DFT results

When the (130) face of orthorhombic YAu3 (space group Cmcm, orthorhombic) is calculated with the study of adsorption in HSE06+D4 (starting from r²SCAN's structures), the adsorption energy of O by HSE06+D4 is -1.40 eV. When the (001) face of monoclinic Nb3Ag (space group C2/m, monoclinic) is calculated with the study of adsorption in HSE06+D4 (starting from r²SCAN's structures), the adsorption energy of O by HSE06+D4 is 2.18 eV.